Task: estimate the r2SCAN result for the (110) surface plane of ordered W0.75Mo0.25 (P4/mmm, tetragonal) (terminated by half a layer of WMo over 2 W).
Answer: mean tensile surface stress (τ11 + τ22)/2 5.5 N/m